Formula, Space group, System, Method, Remark, Result, observed
trigonal La2Pd4AlSn intermetallic, "P-3m1, trigonal", -, r²SCAN, -, V_zz at the La nucleus -7.55 ×10²¹ V/m²; η_Q(La) 0.00; size of the La NMR quadrupolar coupling C_Q 37.6 MHz; highest La NQR frequency 8.06 MHz; V_zz at the Al nucleus 3.65 ×10²¹ V/m²; η_Q(Al) 0.00, -
orthorhombic LaTaN2O, "Fmmm, orthorhombic", "ε_[100] = -1.5%, uniaxial", HSE03, -, computed energy band gap 1.45 eV, "unstrained LaTaN2O (perovskite): optical gap = 2.0 eV (powder, from absorption onset wavelength, diffuse reflectance)"
trigonal Ga3AsSb2, "P3m1, trigonal", -, GGA-PBEsol, -, E_f -0.16 eV per atom, -
NbPd5Cu2, I4/mmm, -, r²SCAN, "metallic, and in good metals electrons carry most of the heat", bulk modulus divided by modulus of rigidity 2.58; longitudinal elastic wave velocity (v_l) 5.14 km/s; transverse wave speed c_T 2.60 km/s; average sound velocity 2.91 km/s; θ_Debye 358 K; theoretical minimum κ_L 0.98 W/(m K), -
tetragonal HfZrBi4 intermetallic, "I422, tetragonal", -, r2SCAN+rVV10, -, C_abs/V of a small sphere in water (400–700 nm) 9.4 μm²/μm³; C_abs/V of a small sphere in water (700–1350 nm) 3.3 μm²/μm³, -
TiFe2P2, P-3m1, -, r²SCAN, -, C_abs/V of a small sphere in water (400–700 nm) 16 μm²/μm³; C_abs/V of a small sphere in water (700–1350 nm) 5.6 μm²/μm³, -
tetragonal MgMnRu4Ga2 intermetallic, "P4/mmm, tetragonal", under an applied pressure of 2.5 GPa, r2SCAN+rVV10, -, density of states within about 0.2 eV of the Fermi energy 0.694 states/eV per atom; spin polarization around the Fermi energy 30.42 %; maximum local spin moment 3.070 μ_B, -
triclinic Bi2AuNpO8 (bismuth gold neptunium oxide), "P-1, triclinic", -, r2SCAN shifted to the HSE06 gap, -, principal refractive index at 589 nm (axis inclined 50° to c) 2.21; principal refractive index at 589 nm (axis inclined 41° to c) 2.58; RI at 589 nm (vibration direction 46° from b) 2.67, -
trigonal Mg2CdZn3O6 (magnesium cadmium zinc oxide), "P3m1, trigonal", +0.8% biaxial strain parallel to (10-10), GGA-PBEsol, doubtful, mean high-frequency relative permittivity 4.865; orientationally averaged refractive index in the long-wavelength limit 2.206, -
rhombohedral ScTa4C5 (scandium tantalum carbide), "R-3m, rhombohedral", -, r²SCAN, -, DOS at E_F with SOC 0.26 per eV per atom; spin-orbit-corrected cohesive energy E_coh 7.97 eV per atom, -
CaEu3Nb2O9, P-3m1, -, r²SCAN, -, effective mass of electrons in the (001) plane 0.88 m_e; effective mass of electrons along the crystallographic c axis 1.3 m_e, -
orthorhombic CuNiSbS3, "P2_12_12_1, orthorhombic", -, HSE06 with spin-orbit coupling, -, computed energy band gap 1.32 eV, -
film of ZrIr3(110) on Bi2O2Se(103), -, -, r2SCAN+rVV10, this method failed a lab check: work of separation, separation work 2.37 J m⁻², -
monoclinic Bi14O16(SO2)(SO4)4, "C2, monoclinic", -, r²SCAN, -, m_h* (DOS) 9.6 m_e; N_V (300 K) 7.5e+20 cm⁻³; splitting of the top two valence bands 2.30 eV, -
orthorhombic La3InTe6 (lanthanum indium telluride), "Pnnm, orthorhombic", -, r²SCAN, -, computed minimum direct energy gap 0.66 eV, -
cubic Mn2NiSi (manganese nickel silicide), "F-43m, cubic", -, r²SCAN, -, spectral reflectance R(λ) at 450 nm 48 %; spectral reflectance R(λ) at 550 nm 45 %; spectral reflectance R(λ) at 633 nm 41 %; spectral reflectance R(λ) at 650 nm 41 %, -
trigonal Mg2TiIr3 intermetallic, "P-3m1, trigonal", (10-12) facet, r²SCAN, -, E_vac − E_F 4.57 eV, -
tetragonal Cr8Rh intermetallic, "I4/mmm, tetragonal", -, r²SCAN, -, shortest Cr–Cr bond length 2.51 Å; shortest Cr–Rh distance 2.61 Å, -
tetragonal PtZnAu2 intermetallic, "I4/mmm, tetragonal", -, r²SCAN, -, density of states within about 0.4 eV of the Fermi energy 0.296 states/eV per atom; highest phonon frequency at q = 0 for the cell used in the calculation 171.9 cm-1, -
La5IrAu2, Pbam, -, r²SCAN, -, "bare plasma frequency ω_pl 2.24 eV; Fermi velocity v_F (rms) 2.44 ×10⁵ m/s; product of resistivity and mean free path 25.8 ×10⁻¹⁶ Ω m²; ω_p,min 1.99 eV; max. plasma freq. 2.55 eV; ρλ product along the best axis 19.8 ×10⁻¹⁶ Ω m²", -
Li2Ta4O11, R-3c, electrons, HSE06+SOC, -, maximum S²σ/τ at room temperature 16 ×10¹⁰ W/(m K² s); maximum S²σ/τ at 600 K 23 ×10¹⁰ W/(m K² s); maximum S²σ/τ at 900 K 24 ×10¹⁰ W/(m K² s), -
orthorhombic Ca3Zn2Si3 (calcium zinc silicide), "Cmcm, orthorhombic", -, r²SCAN, -, interband part of Im ε(ω) at a photon energy of 3 eV 12; interband part of Im ε(ω) at a photon energy of 5 eV 7.0, -
trigonal MgRh2ZnGa2 intermetallic, "P-3m1, trigonal", -, r²SCAN, -, 11 component of the elastic stiffness tensor in Voigt notation 244 GPa; 12 component of the elastic stiffness tensor in Voigt notation 117 GPa; 13 component of the elastic stiffness tensor in Voigt notation 79.9 GPa; 33 component of the elastic stiffness tensor in Voigt notation 204 GPa; 44 component of the elastic stiffness tensor in Voigt notation 36.2 GPa; 14 component of the elastic stiffness tensor in Voigt notation 35.0 GPa, -
TiN(100)/single-layer WSi2N4 contact, -, -, r2SCAN+rVV10, -, unrelaxed separation energy per unit area 0.466 J m⁻²; interface distance d 3.11 Å; work function Φ of the contact 2.81 eV; change in E_vac after adding the 2D layer 0.0931 eV, -